Computed values

1. tetragonal Cu3SiS4 (I-42m, no. 121): DFT-r2SCAN ΔR between polarizations at 555 nm 1 points